Simulation summary

[PET-MAD-S 1.6 (machine-learned potential)] Rb2SrPb2Se4 (space group C2/m): bulk modulus B = 18 GPa
[r2SCAN+U+rVV10] LiBa3RuMoO9 (space group #164): bulk modulus B = 93 GPa